Computed values

1. YbSi2(11-20) [P6/mmm]/SrF2(111) [Fm-3m] interface: r²SCAN+rVV10 (remark: this method failed a lab check: work of separation) work of separation 0.852 J/m²